Simulation summary

When Ba4B2ON4 (space group Cmce) is calculated with r2SCAN, the electron effective mass along b is 0.83 m_0, the electron effective mass along the c axis is 1.1 m_0 and the me*[100] is 8.0 m_0. When RhAl16Cu15Te16S16 (space group P1) (nonmagnetic calculation) is calculated with B3LYP, the enthalpy of formation is -0.8 eV/atom.